Simulation summary

Compound	Symmetry	Functional	Result
rutile stannic oxide	P4₂/mnm	DFT-PBEsol	unit cell volume 72.69 Å³; number of formula units Z 2; volume per atom 12.12 Å³
AuBr₆Cs₂H	I4/mmm	DFT-r2SCAN	conventional cell volume 671.2 Å³; number of formula units Z 2